{"formula": "Fe7Sn", "sg": "Im-3m", "xc": "r2SCAN meta-GGA", "conventional cell volume (Z = 2) [Å³]": 205.0}
{"formula": "SrCaRu2O6", "sg": "I-42m", "xc": "DFT (PBEsol)", "volume of the conventional unit cell [Å³]": 231.8, "number of formula units Z": 2}
{"formula": "orthorhombic Sn2SrO5", "sg": "Cmmm", "xc": "r2SCAN meta-GGA", "cell volume V [Å³]": 212.3, "number of atoms in the cell": 16}
{"formula": "CsHgBiF6", "sg": "P312", "xc": "PET-MAD-S 1.6 (machine-learned potential)", "cell volume (Z = 1) [Å³]": 210.3}
{"formula": "orthorhombic BiSbS3", "sg": "Pnma", "xc": "r2SCAN+D3", "conventional cell volume [Å³]": 494.6, "number of atoms in the cell": 20, "volume per atom [Å³]": 24.73}
{"formula": "Sc4RhCu2In", "sg": "R-3m", "xc": "DFT (PBEsol)", "volume of the conventional unit cell (hexagonal axes) [Å³]": 427.7, "number of atoms in the cell": 24, "volume per atom [Å³]": 17.82}
{"formula": "tetragonal copper germanide", "sg": "I4/mmm", "xc": "r2SCAN meta-GGA", "unit cell volume [Å³]": 99.02, "number of atoms in the cell": 8}
{"formula": "cubic In5CuSe4S4", "sg": "F-43m", "xc": "r2SCAN meta-GGA", "volume of the conventional unit cell (56 atoms) [Å³]": 1328}
{"formula": "AuGe13Si17P", "sg": "P1", "xc": "r2SCAN meta-GGA", "unit cell volume (Z = 1) [Å³]": 676.8, "volume per atom [Å³]": 21.15}
{"formula": "orthorhombic C3H5P3O8", "sg": "Cmc2_1", "xc": "DFT-LDA", "unit cell volume (Z = 4) [Å³]": 729.5}
{"formula": "rutile germanium dioxide", "xc": "SCAN", "cell volume V (6 atoms) [Å³]": 56.49}
{"formula": "orthorhombic Mg4CaBaSb4", "sg": "Cmme", "xc": "r2SCAN meta-GGA", "unit cell volume [Å³]": 1186, "number of formula units Z": 4, "volume per atom [Å³]": 29.65}